First-principles data

211 MAX phase vanadium aluminium carbide; RPBE; elastic stiffness c33 309 GPa; elastic stiffness c44 142 GPa; elastic stiffness c66 128 GPa
Zr$_6$O$_2$N (P$\bar{3}$1m, No. 162); GGA-PBEsol; elastic stiffness c33 323.0 GPa; elastic stiffness c44 71.31 GPa; Poisson's ratio ν$_H$ in the Hill approximation 0.280; aggregate compressional wave velocity V$_P$ 6.455 km s⁻¹; polycrystalline transverse sound velocity 3.566 km s⁻¹; Debye characteristic temperature from elastic data 471.2 K